First-principles data

crystal & theory & work of separation [J/m²] & shortest distance across [Å] & interface dipole [eV] \\
\hline
hexagonal molybdenum ditelluride (0001) covered by stannite-type Cu$_2$CdGeTe$_4$(001) & r2SCAN+rVV10 & 0.328 & 2.64 & 0.361 \\